Computed values

crystal	symmetry	functional	result
β-H$_{3}$KSi	-	r2SCAN meta-GGA	volume of the unit cell 319.8 Å³; number of atoms in the cell 20
D024 Ni$_{3}$Ti	-	B3LYP	volume of the unit cell 188.0 Å³; number of atoms in the cell 16
ZnIn2	Fm-3m	DFT (PBEsol)	volume of the unit cell (12 atoms) 275.1 Å³
AcAsO4	I41/a	r2SCAN meta-GGA	volume of the unit cell 343.9 Å³; number of formula units Z 4
As$_{3}$Cs$_{5}$Ge	Pnma	r2SCAN meta-GGA	volume of the unit cell (Z = 4) 1442 Å³
Al$_{3}$RhSn$_{2}$Y$_{3}$	P$\bar{6}$2m	r2SCAN meta-GGA	volume of the unit cell (9 atoms) 195.9 Å³; volume per atom 21.77 Å³
As$_{2}$Ga$_{3}$InSb$_{2}$	Pmm2	mBEEF	volume of the unit cell 219.5 Å³; number of formula units Z 1; volume per atom 27.44 Å³
β-Ag2Te	P21/c	DFT (PBE)	volume of the unit cell (Z = 4) 281.4 Å³
CoNiRh	P21/m	r2SCAN meta-GGA	volume of the unit cell (6 atoms) 71.70 Å³; volume per atom 11.95 Å³
BiTeTh$_{2}$	Fm$\bar{3}$m	r2SCAN meta-GGA	volume of the unit cell (16 atoms) 474.2 Å³; volume per atom 29.64 Å³
tetragonal NbHfSr2O6	P4/mmm, No. 123	DFT (PBE)	volume of the unit cell 137.9 Å³; number of atoms in the cell 10
NaBeP	P-6m2	LAK	volume of the unit cell 51.75 Å³; number of atoms in the cell 3